Calculated properties

| Formula | Symmetry | Functional | Result |
|---|---|---|---|
| NbCo4Ge5 | #123 | GGA-PBEsol | volume of the conventional unit cell (10 atoms) 128.1 Å³; volume per atom 12.81 Å³ |
| GaB | #147 | r²SCAN | volume of the conventional unit cell (Z = 12) 298.3 Å³ |
| NdC6N9 | Cmcm | r²SCAN | volume of the conventional unit cell (Z = 4) 934.4 Å³; volume per atom 14.60 Å³ |
| Mg4Hg2Te3S3 | #1 | PET-OMAD-S (machine-learned potential) | volume of the conventional unit cell 337.9 Å³; number of atoms in the cell 12 |
| Sr2PdAg | #123 | r²SCAN | volume of the conventional unit cell (4 atoms) 109.5 Å³; volume per atom 27.38 Å³ |
| AgAuBi8 | #21 | BEEF-vdW | volume of the conventional unit cell 639.8 Å³; number of atoms in the cell 20 |
| TaMoS4 | Pmma | HSE06+D3(BJ) | volume of the conventional unit cell (12 atoms) 210.0 Å³; volume per atom 17.50 Å³ |
| In4HgTe3 | #13 | r²SCAN | volume of the conventional unit cell 482.1 Å³; number of atoms in the cell 16 |
| GaAsSiTe | P3m1 | rev-vdW-DF2 | volume of the conventional unit cell 105.1 Å³; number of atoms in the cell 4 |
| TaWV2P4 | #42 | r²SCAN+SOC | volume of the conventional unit cell (32 atoms) 454.4 Å³; volume per atom 14.20 Å³ |
| Zn2STe | #160 | rev-vdW-DF2 | volume of the conventional unit cell (hexagonal axes, 12 atoms) 296.0 Å³ |
| Pb4SSeTe2 | #25 | DFT-LDA | volume of the conventional unit cell (8 atoms) 231.6 Å³ |
| cubic K2PtI6 | - | PET-MAD-S 1.6 (machine-learned potential) | volume of the conventional unit cell 1419 Å³; number of atoms in the cell 36 |
| Ti2MoCo | #10 | GGA-PBEsol | volume of the conventional unit cell (4 atoms) 55.84 Å³ |
| Y2ThIrBr3 | P21/m | GGA-PBEsol | volume of the conventional unit cell (14 atoms) 422.4 Å³ |
| AgCuCl2 | #156 | GGA-PBE | volume of the conventional unit cell (4 atoms) 93.32 Å³; volume per atom 23.33 Å³ |